DFT results

At the r2SCAN level, AsNThZn [R-3m] shows a volume of the conventional unit cell (hexagonal axes) of 460.1 Å³ and a number of atoms in the cell of 24.
According to r2SCAN, triniobium germanide [I-4] has a unit cell volume of 560.0 Å³ and a number of formula units Z of 8.
According to SCAN, Mn2CoZnC [P4/mmm] (remark: doubtful) has a volume of the conventional unit cell of 57.96 Å³, a number of formula units Z of 1 and a volume per atom of 11.59 Å³.
At the r2SCAN level, Hg3S2Sn2Te3 [R3m] shows a volume of the conventional unit cell (hexagonal axes) of 794.2 Å³ and a number of atoms in the cell of 30.
According to r2SCAN, ZrVCu [Amm2] has a unit cell volume of 385.4 Å³ and a number of formula units Z of 8.
According to HSE06, Ag2Al2SSe3 [C2] has a volume of the conventional unit cell (16 atoms) of 382.2 Å³.
According to r2SCAN, Al2B2P3Sb [Cm] has a unit-cell volume of 281.4 Å³ and a number of atoms in the cell of 16.
At the r2SCAN level, Ga2MnTi [P4/mmm] shows a volume of the conventional unit cell (4 atoms) of 59.60 Å³.
According to r2SCAN, Ca3NaO6Ru [R-3c] has a cell volume V (hexagonal axes, 66 atoms) of 817.7 Å³ and a volume per atom of 12.39 Å³.
At the HSE06 level, CrMo2O6V [R3] shows a unit cell volume (hexagonal axes) of 287.5 Å³ and a number of atoms in the cell of 30.
At the r2SCAN level, AgCSm3 [Pm-3m] shows a conventional cell volume (5 atoms) of 126.2 Å³.
At the PBE level, ZnAl2ZrN4 [Pm] shows a volume of the conventional unit cell (Z = 1) of 98.51 Å³.
According to PBEsol, Ga2NP [P-3m1] has a volume of the conventional unit cell of 51.51 Å³ and a number of atoms in the cell of 4.
At the r²SCAN+rVV10 level, Cs2I6KLu [Fm-3m] shows a unit-cell volume of 1911 Å³ and a number of formula units Z of 4.
According to LDA, In2NP [P-3m1] has a volume of the conventional unit cell of 64.95 Å³ and a number of formula units Z of 1.
At the BEEF-vdW level, Ag2CdSSe3Si [Cm] shows a unit cell volume (16 atoms) of 419.3 Å³.